DFT results

At the DFT (r2SCAN) level, ZrPd6Pt2 (P4_2/mnm, no. 136) shows a Re(ε) at 633 nm of -4.0 and an imaginary part of the relative permittivity at 633 nm of 23.
According to DFT (r2SCAN), Mg5HfPt6 (Cmmm, no. 65) has a Re(ε) at 633 nm of -10 and an imaginary part of the relative permittivity at 633 nm of 18.
According to DFT (r2SCAN), CuAg4Ga4 (I4/mmm, no. 139) has a Re(ε) at 633 nm of -23 and an imaginary part of the relative permittivity at 633 nm of 21.
According to DFT (r2SCAN), SrNi2BiSb (P2_1/m, no. 11) has a Re(ε) at 633 nm of -2.6 and an imaginary part of the relative permittivity at 633 nm of 8.3.
According to r2SCAN+rVV10, La3SiSb (Cmmm, no. 65) has a Re(ε) at 633 nm of 6.2 and an imaginary part of the relative permittivity at 633 nm of 18.
At the DFT (r2SCAN) level, Sr4Ir3C5 (C2/m) shows a Re(ε) at 633 nm of 4.3 and an imaginary part of the relative permittivity at 633 nm of 6.8.
At the DFT (r2SCAN) level, Sr2NiIrAl4 (Amm2) shows a Re(ε) at 633 nm of -4.2 and an imaginary part of the relative permittivity at 633 nm of 10.
At the DFT (r2SCAN) level, Ca2Ni3IrGe4 (P-4m2) shows a Re(ε) at 633 nm of -7.0 and an imaginary part of the relative permittivity at 633 nm of 14.
According to DFT (r2SCAN), Sc2NbNi9 (P4/mmm, no. 123) has a Re(ε) at 633 nm of 4.0 and an imaginary part of the relative permittivity at 633 nm of 41.
At the DFT (r2SCAN) level, MgNbMn4 (F-43m) shows a Re(ε) at 633 nm of -6.3 and an imaginary part of the relative permittivity at 633 nm of 30.
According to DFT (r2SCAN), Ta5Ga2As (Fmmm, no. 69) has a Re(ε) at 633 nm of 4.7 and an imaginary part of the relative permittivity at 633 nm of 23.
According to DFT (r2SCAN), Mg3Hf2NbN6 (C2/m) has a Re(ε) at 633 nm of 5.6 and an imaginary part of the relative permittivity at 633 nm of 0.57.